When AuTl$_{2}$ (I4/mcm) is calculated with r2SCAN meta-GGA, the unit cell volume is 307.1 Å³ and the number of atoms in the cell is 12.
When CrB-type yttrium monosilicide is calculated with r2SCAN meta-GGA, the volume of the conventional unit cell is 173.7 Å³ and the number of atoms in the cell is 8.
When MgZn2-type Cd$_{2}$Yb is calculated with r2SCAN meta-GGA, the unit-cell volume is 290.1 Å³, the number of formula units Z is 4 and the volume per atom is 24.17 Å³.
We ran PBE+U on Eu2Rh5Si4 (Fmmm) and found that its unit cell volume (44 atoms) is 788.5 Å³ and its volume per atom is 17.92 Å³.